- Ta2Ir2AlSb (space group I-42d): r²SCAN average net Bader charge per Ta atom 1.51 e, average net Bader charge per Ir atom -2.53 e, average net Bader charge per Al atom 1.93 e, average net Bader charge per Sb atom 0.12 e
- ordered Hf2In0.5Al0.5C (space group P-6m2, #187): r²SCAN average net Bader charge per Hf atom 1.60 e, average net Bader charge per In atom -0.93 e, average net Bader charge per Al atom -0.90 e, average net Bader charge per C atom -2.28 e
- C14 ZrFe2: r²SCAN average net Bader charge per Zr atom 1.32 e, average net Bader charge per Fe atom -0.66 e
- BaRhSi (space group P4/nmm, #129): r2SCAN+rVV10 average net Bader charge per Ba atom 0.97 e, average net Bader charge per Rh atom -1.04 e, average net Bader charge per Si atom 0.07 e
- RhGeS3 (space group C2/m, #12): r2SCAN+rVV10 average net Bader charge per Rh atom 0.46 e, average net Bader charge per Ge atom 1.37 e, average net Bader charge per S atom -0.61 e
- Cr3Pt12In (space group P4/mmm, #123): r²SCAN average net Bader charge per Cr atom 1.19 e, average net Bader charge per Pt atom -0.39 e, average net Bader charge per In atom 1.13 e
- Mg4NiPt2 (space group R-3m): r²SCAN average net Bader charge per Mg atom 1.57 e, average net Bader charge per Ni atom -0.72 e, average net Bader charge per Pt atom -2.78 e
- Y2Co17 (space group R-3m, #166): r²SCAN average net Bader charge per Y atom 1.69 e, average net Bader charge per Co atom -0.20 e